Simulation summary

At the DFT-PBEsol level, Lu2CuO4 in Cmce (on the lattice of La2CuO4) shows a ⟨dNN⟩ of 2.062 Å and a mean Lu-site bond distance (CN = 8) of 2.615 Å.